Computed values

hexagonal Pd2Ge (P-62m, no. 189) by AM05 -> cell volume 131.9 Å³, number of formula units Z 3